DFT results

r²SCAN predicts that Pt$_3$Li$_4$O$_8$ in R$\bar{3}$m has a r2SCAN band gap without spin-orbit coupling of 1.71 eV.

r²SCAN predicts that Fe$_2$SiO$_4$ in Fddd has a net magnetization of 0.0 μB/atom.

r²SCAN gives Sr4MgFe2O6S2 in P-4m2 a formation enthalpy of -2.4 eV per atom.

r²SCAN predicts that recoil-free γ-ray resonance absorption by osmium-189 in Os$_4$Ho$_3$Si$_{13}$ in Pm$\bar{3}$n has an osmium isomer shift δ$_{IS}$ (rel. to Ir-189 source) of -0.34 mm/s.

r²SCAN gives Au6SnSr2Zn in C2/m a N(E$_F$) including spin-orbit coupling of 0.30 per eV per atom.

r2SCAN+rVV10 gives RuK$_3$Br$_6$ in P2$_1$/c an E$_{hull}$ of 35 meV per atom, an energy of cohesion of 3.16 eV per atom and a density of 3.70 g/cm³.

r2SCAN+SOC predicts that V$_2$MnBaO$_8$ in C2/m has a spin magnetization of 0.20 T.

the study of adsorption in BEEF-vdW (on RPBE's structures) gives Heusler TiCo$_2$Si(110) a σ$_{BEEF}$-vdW(ΔE$_{ads}$(H)) of 0.06 eV, a σ$_{BEEF}$-vdW(ΔE$_{ads}$(S)) of 0.17 eV and a spread of the difference between the H* and S* binding energies across the BEEF-vdW ensemble of 0.16 eV.

WC predicts that As substituting for S in CuAlSSe in Cc (1 in 10) (remark: doubtful: it includes the strain energy of another functional's geometry) has a substitution energy E$_{sub}$ of 2.2 eV.

PBEsol+D3 gives AgBaPO$_4$ in P$\bar{4}$2c (remark: doubtful: it includes the strain energy of another functional's geometry) a formation enthalpy of -2.0 eV per atom.

revTPSS predicts that IrCdRbH$_6$ in F$\bar{4}$3m has a formation enthalpy of 0.0 eV per atom.

r2SCAN+rVV10 predicts that HfNF in Pmmn has a ⟨V$_{Bader}$⟩(Hf) of 10.7 Å³, a ⟨V$_{Bader}$⟩(N) of 14.0 Å³ and a ⟨V$_{Bader}$⟩(F) of 14.0 Å³.

r²SCAN predicts that PbSr$_2$O$_4$ in Pbam (T/K = 600) has a κ$_L$ ∥ a (within one 100 nm grain) of 2.2 W/m-K, a b-axis lattice thermal conductivity of a single 100 nm grain of 2.2 W/m-K and a single-grain lattice thermal conductivity κ$_l$ (c axis, 100 nm grain) of 3.1 W/m-K.

r2SCAN+rVV10 predicts that AuAgK$_2$Te$_2$ in P$\bar{6}$m2 (T/K = 300) has a phonon frequency at 50% of cumulative κ$_{lat}$ (grain size 100 nm) of 36 1/cm and a phonon frequency at 90% of cumulative κ$_{lat}$ (grain size 100 nm) of 87 1/cm.

r2SCAN+rVV10 gives tetragonal NbGa$_3$(112) deposited on monoclinic ScTaO$_4$(110), lattice match 3 a shortest distance across the interface of 2.03 Å and an interface dipole barrier of 0.169 eV.

r2SCAN+U predicts that Fe$_3$Ca$_2$O$_8$ in P$\bar{1}$ has an elastic constant C$_{45}$ of -3.6 GPa, an elastic constant C$_{46}$ of 12.5 GPa and an elastic constant C$_{56}$ of -4.9 GPa.